With PET-OMat, by classical dynamics, we obtain for TiMnCo [Imma, no. 74] (temperature: 1600) an average coefficient of linear thermal expansion between 300 K and 1600 K from MD simulations using a universal machine-learning potential of 12.1 10⁻⁶/K.